First-principles data

formula, space group, theory, remark, net moment [μB/formula unit]
KWO2N, Pma2, r2SCAN+rVV10, -, 0.00
Ac3BiS3, "R3c, No. 161", r2SCAN+rVV10, -, 0.00
La7Zr, "Fm-3m, No. 225", DFT-r2SCAN, -, 0.00
SrMnGe, "Amm2, No. 38", DFT-r2SCAN, the magnetic order is undecided, 1.4
Fe4Pt3Co, "P-1, No. 2", DFT-PBEsol, another spin order may be lower, 13.56
YCuIn, "P-62m, No. 189", r2SCAN+rVV10, -, 0.00
BaCaAuBi, P4/nmm, DFT-r2SCAN, -, 0.00
Sr3Sn4Se7, "C2, No. 5", r2SCAN+rVV10, -, 0.00